Computed values

| formula | space group | case | functional | result |
|---|---|---|---|---|
| LiRuF₆ | P312 | (112̄0) biaxial strain, ε = +3% | BLYP | maximum site-projected spin moment 2.059 μB |
| Ba₃AgPdO₆ | R3̄c | - | DFT-r2SCAN | Curie point 42 K; mean-field critical temperature 98 K; Weiss temperature 98 K; spin wave (SW) bandwidth W_SW 106 meV |